Simulation summary

At the r2SCAN level, Zn2LaBaGe2 [P-3m1] shows a distance to the convex hull of 5 meV atom⁻¹, a cohesive energy of 3.47 eV/atom, a total DOS at the Fermi energy of 0.53 per eV per atom, an unrenormalized Sommerfeld coefficient γ0 of 7.50 mJ/(mol K²) and a density of 6.04 g/cm^3. At the r2SCAN level, RhYC2 [Amm2] shows a distance to the convex hull of 13 meV atom⁻¹, a cohesive energy of 6.63 eV/atom, a total DOS at the Fermi energy of 0.18 per eV per atom, an unrenormalized Sommerfeld coefficient γ0 of 1.72 mJ/(mol K²) and a density of 6.72 g/cm^3.